Calculated properties

With r2SCAN, we obtain for LiEu2(CN2)Br3 [Fd-3m] an onset of opposite-spin states below the top of the valence band of 3.45 eV and a conduction band edge splitting ΔEc between spin channels of 0.42 eV. Calculations on LiWCl6 [P1] with r2SCAN+U+rVV10 yield an onset of opposite-spin states below the top of the valence band of 0.12 eV and a conduction band edge splitting ΔEc between spin channels of 0.17 eV. With r2SCAN, we obtain for Li8AmO6 [R-3] an onset of opposite-spin states below the top of the valence band of 1.93 eV and a conduction band edge splitting ΔEc between spin channels of 1.81 eV. With r2SCAN+U, we obtain for MgMn5Ti(PO4)6 [P1] an onset of opposite-spin states below the top of the valence band of 0.37 eV and a conduction band edge splitting ΔEc between spin channels of 1.36 eV.